First-principles data

- Ti₂Pt₂NiCuAl₂ (space group P4̄m2): HSEsol min. optical phonon freq. at Γ (imag. as negative) 28.65 cm⁻¹
- Co4Ni (space group Immm), +1.2% biaxial strain in the (100) plane: r²SCAN min. optical phonon freq. at Γ (imag. as negative) 116.3 cm⁻¹
- HfMoSi₂C₄ (space group P3m1), +1% biaxial strain parallel to (0001): SevenNet-l3i5 (machine-learned potential) min. optical phonon freq. at Γ (imag. as negative) 58.30 cm⁻¹
- MgAuSb (space group F4̄3m), -2% biaxial strain parallel to (001): GGA-PBEsol min. optical phonon freq. at Γ (imag. as negative) 126.9 cm⁻¹
- CsAg2Br3 (space group Immm): WC min. optical phonon freq. at Γ (imag. as negative) 20.32 cm⁻¹
- CdZn₅S₄Se₂ (space group P3m1): GGA-PBEsol min. optical phonon freq. at Γ (imag. as negative) 29.07 cm⁻¹
- Sn₃ZnO₄ (space group Amm2), -3% (001) biaxial strain, out-of-plane dimension fixed: MACE-MPA-0+D3(BJ) (machine-learned potential) min. optical phonon freq. at Γ (imag. as negative) 42.05 cm⁻¹
- ScCuSi (space group P6₃/mmc), +0.8% biaxial strain parallel to (0001): PET-MAD-S 1.6 (machine-learned potential) min. optical phonon freq. at Γ (imag. as negative) -124.2 cm⁻¹
- Ba2N2H (space group C2/c): PET-OMat-S (machine-learned potential) min. optical phonon freq. at Γ (imag. as negative) 59.51 cm⁻¹
- TiIrGe (space group P6₃/mmc): PET-OMAD-S (machine-learned potential) min. optical phonon freq. at Γ (imag. as negative) 85.83 cm⁻¹
- zinc-blende mercury(II) selenide, +1% biaxial strain parallel to (110): r²SCAN min. optical phonon freq. at Γ (imag. as negative) 111.6 cm⁻¹
- HgP₂ (space group P6₃/mmc), under 8 GPa: vdW-DF (remark: doubtful: it relaxed to a cell whose proportions differ from the given one's by over 8%) min. optical phonon freq. at Γ (imag. as negative) 34.33 cm⁻¹
- NaLiIn₂Te₄ (space group I4̄): GGA-PBEsol min. optical phonon freq. at Γ (imag. as negative) 30.37 cm⁻¹, one-third of the trace of the high-frequency dielectric tensor 6.803, long-wavelength refractive index n∞ averaged over polarisation directions 2.608
- LaFCl2 (space group P63/mmc): r2SCAN+D3(BJ) min. optical phonon freq. at Γ (imag. as negative) 21.26 cm⁻¹
- AuH4WNS4 (space group I-4): rVV10 min. optical phonon freq. at Γ (imag. as negative) -180.9 cm⁻¹
- IrCu₂Ni (space group I4/mmm): PET-OMat-S (machine-learned potential) min. optical phonon freq. at Γ (imag. as negative) 129.6 cm⁻¹
- InGa₃AlN₅ (space group R3m), +0.8% biaxial strain parallel to (0001): GGA-PBEsol min. optical phonon freq. at Γ (imag. as negative) 67.67 cm⁻¹
- AlTe (aluminium monotelluride) (space group R3m), under 8 GPa: r2SCAN+D3(BJ) min. optical phonon freq. at Γ (imag. as negative) 55.55 cm⁻¹, Tr(κL)/3 at room temperature 11.10 W/(m K), lattice thermal conductivity κL along c at room temperature 8.912 W/(m K), isotropic average of the lattice thermal conductivity tensor at room temperature in the absence of isotopic disorder 11.68 W/(m K)
- HfScZn₂ (space group Fm3̄m): PET-OMAD-S (machine-learned potential) min. optical phonon freq. at Γ (imag. as negative) 148.1 cm⁻¹
- Pt₃IrSi₂ (space group P4̄m2): r²SCAN min. optical phonon freq. at Γ (imag. as negative) 95.44 cm⁻¹
- In₃P₂Sb (space group Cm): GGA-PBEsol min. optical phonon freq. at Γ (imag. as negative) 32.19 cm⁻¹
- ZrNi₅ (space group Cmmm): GGA-PBEsol min. optical phonon freq. at Γ (imag. as negative) 137.8 cm⁻¹
- In₂AlGaP₃As (space group Cm), +1% (010) biaxial strain, out-of-plane dimension fixed: GGA-PBEsol min. optical phonon freq. at Γ (imag. as negative) 62.86 cm⁻¹
- SrSnF6 (space group R-3m): r²SCAN min. optical phonon freq. at Γ (imag. as negative) -67.97 cm⁻¹, one-third of the trace of the high-frequency dielectric tensor 2.251, long-wavelength refractive index n∞ averaged over polarisation directions 1.500, birefringence n∥ − n⊥ relative to the optic axis 0.031
- K₃InI₄ (space group I4/mmm): GGA-PBEsol min. optical phonon freq. at Γ (imag. as negative) 19.04 cm⁻¹, one-third of the trace of the high-frequency dielectric tensor 4.020, long-wavelength refractive index n∞ averaged over polarisation directions 2.005
- monoclinic Cu2GeS3 (space group Cc): GGA-PBEsol min. optical phonon freq. at Γ (imag. as negative) 66.23 cm⁻¹
- ScAg₅ (space group P4/mmm): MACE-MPA-0 (machine-learned potential) min. optical phonon freq. at Γ (imag. as negative) 76.01 cm⁻¹
- AlSiO₃ (space group P3̄1m): GGA-PBEsol min. optical phonon freq. at Γ (imag. as negative) 265.1 cm⁻¹, one-third of the trace of the high-frequency dielectric tensor 3.154, Tr(κL)/3 at room temperature 54.58 W/(m K), κL (⊥ c, 300 K) 61.44 W/(m K), lattice thermal conductivity κL along c at room temperature 40.86 W/(m K), isotropic average of the lattice thermal conductivity tensor at room temperature in the absence of isotopic disorder 54.87 W/(m K)
- Zr₄CdGa (space group I422), +2% uniaxial strain parallel to [110]: MACE-MPA-0 (machine-learned potential) min. optical phonon freq. at Γ (imag. as negative) 49.23 cm⁻¹
- Al₂NP (space group R3m), -3% biaxial strain parallel to (0001): GGA-PBEsol min. optical phonon freq. at Γ (imag. as negative) 144.3 cm⁻¹
- Ti₃BC₃ (space group P4/mmm): HISS min. optical phonon freq. at Γ (imag. as negative) 216.4 cm⁻¹
- VTl₂F₄ (space group I4/mmm): r²SCAN min. optical phonon freq. at Γ (imag. as negative) 35.19 cm⁻¹